Q: What does r2SCAN give for Rb2NaScF6 in Fm-3m?
A: The average volume of rubidium atoms by Bader partitioning is 24.2 Å^3, the average volume of sodium atoms by Bader partitioning is 7.8 Å^3, the average volume of scandium atoms by Bader partitioning is 8.0 Å^3 and the average volume of fluorine atoms by Bader partitioning is 15.5 Å^3.

Task: estimate the r2SCAN result for La3Rh2(CN)2N in I4/mmm.
Answer: average volume of lanthanum atoms by Bader partitioning 19.5 Å^3, average volume of rhodium atoms by Bader partitioning 14.7 Å^3, average volume of carbon atoms by Bader partitioning 7.4 Å^3 and average volume of nitrogen atoms by Bader partitioning 14.3 Å^3

Task: estimate the r2SCAN result for Ca2Pt6GaB in R-3m.
Answer: average volume of calcium atoms by Bader partitioning 13.1 Å^3, average volume of platinum atoms by Bader partitioning 22.1 Å^3, average volume of gallium atoms by Bader partitioning 12.9 Å^3 and average volume of boron atoms by Bader partitioning 5.2 Å^3

Q: What does r2SCAN give for CaPdF6 in R-3?
A: The average volume of calcium atoms by Bader partitioning is 12.1 Å^3, the average volume of palladium atoms by Bader partitioning is 10.3 Å^3 and the average volume of fluorine atoms by Bader partitioning is 15.2 Å^3.

Q: What does r²SCAN+rVV10 give for C22H36MnN6O12 in P-1?
A: The average volume of nitrogen atoms by Bader partitioning is 12.4 Å^3, the average volume of hydrogen atoms by Bader partitioning is 5.4 Å^3, the average volume of manganese atoms by Bader partitioning is 10.7 Å^3, the average volume of carbon atoms by Bader partitioning is 7.5 Å^3 and the average volume of oxygen atoms by Bader partitioning is 17.2 Å^3.

Q: What does r²SCAN+U give for KBe2MoF8 in R-3?
A: The average volume of potassium atoms by Bader partitioning is 20.1 Å^3, the average volume of beryllium atoms by Bader partitioning is 1.3 Å^3, the average volume of molybdenum atoms by Bader partitioning is 12.6 Å^3 and the average volume of fluorine atoms by Bader partitioning is 15.0 Å^3.

Task: estimate the r2SCAN result for Ti4CBi2 in I4/mmm.
Answer: average volume of titanium atoms by Bader partitioning 11.9 Å^3, average volume of carbon atoms by Bader partitioning 13.4 Å^3 and average volume of bismuth atoms by Bader partitioning 34.8 Å^3

Task: estimate the r2SCAN result for Sr8Mn2PtN8 in C2/m.
Answer: average volume of strontium atoms by Bader partitioning 18.7 Å^3, average volume of manganese atoms by Bader partitioning 14.8 Å^3, average volume of platinum atoms by Bader partitioning 35.9 Å^3 and average volume of nitrogen atoms by Bader partitioning 17.9 Å^3

Q: What does r²SCAN+rVV10 give for CaZrI6 in C2/c?
A: The average volume of calcium atoms by Bader partitioning is 14.3 Å^3, the average volume of zirconium atoms by Bader partitioning is 14.3 Å^3 and the average volume of iodine atoms by Bader partitioning is 49.5 Å^3.

Q: What does r2SCAN give for La2Au2Sn in Immm?
A: The average volume of lanthanum atoms by Bader partitioning is 23.4 Å^3, the average volume of gold atoms by Bader partitioning is 27.7 Å^3 and the average volume of tin atoms by Bader partitioning is 30.0 Å^3.

Q: What does r2SCAN give for ZnAlF6 in R-3?
A: The average volume of zinc atoms by Bader partitioning is 7.5 Å^3, the average volume of aluminum atoms by Bader partitioning is 3.0 Å^3 and the average volume of fluorine atoms by Bader partitioning is 12.9 Å^3.

Q: What does r²SCAN+U give for NaMgPuCl6 in P-31c?
A: The average volume of sodium atoms by Bader partitioning is 9.9 Å^3, the average volume of magnesium atoms by Bader partitioning is 5.5 Å^3, the average volume of plutonium atoms by Bader partitioning is 20.6 Å^3 and the average volume of chlorine atoms by Bader partitioning is 33.7 Å^3.

Q: What does r²SCAN+U give for double perovskite La2MnCrO6?
A: The average volume of lanthanum atoms by Bader partitioning is 17.3 Å^3, the average volume of manganese atoms by Bader partitioning is 7.4 Å^3, the average volume of chromium atoms by Bader partitioning is 7.5 Å^3 and the average volume of oxygen atoms by Bader partitioning is 11.8 Å^3.

Task: estimate the r2SCAN result for Ba8Ag2P in C2/m.
Answer: average volume of barium atoms by Bader partitioning 52.0 Å^3, average volume of silver atoms by Bader partitioning 56.3 Å^3 and average volume of phosphorus atoms by Bader partitioning 43.4 Å^3

Q: What does r2SCAN give for TmPdAs in Pnma?
A: The average volume of thulium atoms by Bader partitioning is 14.8 Å^3, the average volume of palladium atoms by Bader partitioning is 19.1 Å^3 and the average volume of arsenic atoms by Bader partitioning is 21.7 Å^3.

Q: What does r²SCAN+rVV10 give for In3PaSn2Te6 in C2/m?
A: The average volume of indium atoms by Bader partitioning is 29.1 Å^3, the average volume of protactinium atoms by Bader partitioning is 22.9 Å^3, the average volume of tin atoms by Bader partitioning is 26.1 Å^3 and the average volume of tellurium atoms by Bader partitioning is 40.1 Å^3.